DFT results

r2SCAN+rVV10 with HSE06 band edges predicts that Sn substituting for Bi in BiIO4 (space group #29) (remark: further charges may be stable) has a ZPL energy for hole capture by the -1 charge state of 2.27 eV, a lattice relaxation energy for hole capture by the -1 charge state of 1.04 eV, a mean phonon energy Eph for capture of a hole by the -1 charge state of 46 meV, a lower bound to the Huang-Rhys S factor for hole capture at a centre in charge state -1 of 22.5, a crossing-point barrier for nonradiative multiphonon hole capture by the center in charge state -1 of 0.36 eV and an emission peak energy for radiative hole capture in charge state -1 of 1.23 eV.

PBEsol+DMFT gives Co2FeMnNi8 (space group #162) a largest screened d-shell local moment in the paramagnetic phase of 3.206 Bohr magnetons and a largest unscreened (instantaneous) d-shell local moment of 3.454 Bohr magnetons.

r2SCAN+rVV10 gives GeSnSr2Te4 (10-1) (space group #10) (top layer Te, then SrSn, from the bulk band edges) a CBM depth below vacuum of 2.7 eV.

DFT (r2SCAN) predicts that rhombohedral GaLaO3 (space group #167) has a phonon free energy at 50 K of 58 meV atom⁻¹, a phonon free energy at 100 K of 56 meV atom⁻¹, a phonon free energy at 200 K of 46 meV atom⁻¹, a phonon free energy at 298 K of 27 meV atom⁻¹, a phonon free energy at 600 K of -68 meV atom⁻¹ and a phonon free energy at 1000 K of -251 meV atom⁻¹.

DFT (r2SCAN) gives InGa2BP4 (space group Imm2) an energy relative to the Amm2 ordering of -23.96 meV atom⁻¹.

DFT (r2SCAN) predicts that Co8HfZn3 (space group #156) has an average Hf Bader charge of 1.58 e, an average Co Bader charge of -0.28 e and an average Zn Bader charge of 0.23 e.

DFT (r2SCAN) gives monoclinic CoSb2 an average volume per atom of 20 Å3/atom.

In experiments on V2O5 (Pmmn), the formation enthalpy is -373 kcal/mol (298 K). DFT (r2SCAN) gives V2O5 (space group P42/mbc) a formation energy of -2.5 eV/atom.

hybrid DFT (HSE06) predicts that antisite Ge on the Y sublattice in pyrochlore Ge2O7Y2 (space group #227) has a trap level Et − Ev (+/−) of 3.37 eV and a trap depth Ec − Et (+/−) of 1.82 eV.

MACE-MPA-0 (machine-learned potential) predicts that FeRu3Si5W (space group #99) has a Hill shear modulus of 92.65 GPa, a Young's modulus (Voigt–Reuss–Hill average) of 251.0 GPa, a C11 of 422.8 GPa, a C12 of 205.4 GPa, a C13 of 207.0 GPa and a C33 of 508.9 GPa.

DFT (r2SCAN) predicts that Hf2InMn2 (space group #65) has an average spin moment ms per Mn site including the moments it induces of 3.18 Bohr magnetons.

DFT (r2SCAN) gives MnNi4Pt (space group #65) a DOS at the Fermi level of 0.67 per eV per atom.

PET-OMAD-S (machine-learned potential) gives CaScAu2Ga2 (space group P-3m1) an average volume per atom of 20 Å3/atom.

DFT (r2SCAN) gives K4O6Os (space group #167) an energy above the ground-state hull of 0.0 meV atom⁻¹, an atomization energy per atom of 4.16 eV/atom, a mass per unit volume of 3.94 g cm⁻³ and a formation energy with SOC of -1.565 eV/atom.

DFT (r2SCAN) gives Ca2Ga2LaO8Y (space group #26) a total magnetic moment per atom of 0.0 μ_B/atom.

DFT (r2SCAN) gives BiMgRu (space group #139) a modulus of elasticity in shear of 41.8 GPa, a Young's modulus of 106 GPa, a ν of 0.27, a mass per unit volume of 8.95 g cm⁻³, a bulk modulus under hydrostatic loading of 76.9 GPa and an elastic anisotropy index Aᵁ of 0.88.

DFT (r2SCAN) gives vanadium substituting for Ta (site 3 of 3) in Al2C4Ta5Zr (space group #164) (1 in 20) an energy of substitution of 0.7 eV.

a dielectric-dependent hybrid + spin-orbit coupling gives the AgNb0.5Sb0.5O3/SrSnO3 heterojunction on KTaO3(001) a valence band offset (AgNb0.5Sb0.5O3 relative to SrSnO3) of 1.221 eV, a calculated band gap of AgNb0.5Sb0.5O3 of 2.952 eV and a calculated band gap of SrSnO3 of 4.530 eV.

DFT (r2SCAN) gives AuNiZn3 (space group #11) a reflectance dip wavelength of 560 nm and a R_min at the reflectivity dip of 57 %.

DFT (r2SCAN) gives Ag3Cl2F (space group #139) an electron effective mass in the ab plane of 0.35 mₑ and an electron m* (∥ c) of 0.33 mₑ.

AMSET (on HSE06's bands) gives KP2SbSe6 (space group #4) a μn (photodiode) of 2.1 cm²/Vs and a μp in the photodiode of 2.9 cm²/Vs.

r2SCAN+rVV10 gives NiPtS2 (space group P42/mmc) a total magnetic moment per atom of 0.0 μ_B/atom.

MACE-MPA-0 (machine-learned potential) predicts that AsNiTa2 (space group #11) has a Hill shear modulus of 84.72 GPa, a Young's modulus (Voigt–Reuss–Hill average) of 226.3 GPa, a Poisson's ratio from the Hill-averaged bulk and shear moduli of 0.335, a longitudinal acoustic velocity (polycrystalline average) of 5.029 km s⁻¹, a polycrystalline shear wave velocity of 2.503 km s⁻¹ and a Debye temperature from elastic wave velocities of 337.5 K.

DFT (r2SCAN) gives Al4NiRu3 (space group #47) a phonon energy at which the cumulative resistivity at 77 K reaches 50% of its total of 19 meV.